Calculated properties

1. wurtz-kesterite SnCoLi2S4: r²SCAN net magnetic moment 0.00 μB per formula unit